Formula & Symmetry & Theory & Remark & Total spin moment [μB/formula unit] \\
\hline
BaCdPF & P4/nmm, no. 129 & r²SCAN & - & 0.00 \\
HfTa2Fe3 & P4/mmm & mBEEF & - & 2.28 \\
CuInCr2Se6 & R3, no. 146 & PBEsol & another spin order may be lower & 4.36 \\
ZrMoN2 & Pnma, no. 62 & r²SCAN & - & 0.00 \\
GdIrSi & Pnma, no. 62 & r²SCAN & - & 7.2 \\
CsTl2InF6 & R3, no. 146 & PBE0 & - & 0.00 \\
CuGaSi2P4 & Pc & r²SCAN & - & 0.00 \\
KLi2FeF6 & I4mm, no. 107 & r²SCAN+U & - & 0.00 \\
Ba2CaCu2Si2 & R-3m, no. 166 & r²SCAN+rVV10 & the magnetic order is undecided & 0.37 \\
Li2ZnZrO4 & I-4m2 & r²SCAN & - & 0.00 \\
ScCu2 & I4/mmm, no. 139 & r²SCAN+rVV10 & - & 0.00 \\
HfZrVN3 & Imm2, no. 44 & PBEsol & another spin order may be lower & 1.16 \\
Ti3InO & Cmcm, no. 63 & r²SCAN & - & 0.00 \\
PbMo3O6(PO4)2 & P21/m & r²SCAN+U & - & 0.00 \\
Na6CuF8 & I4/mmm, no. 139 & r²SCAN+U & - & 1.00 \\
BaCa2F6 & Immm & HSE06 & - & 0.00 \\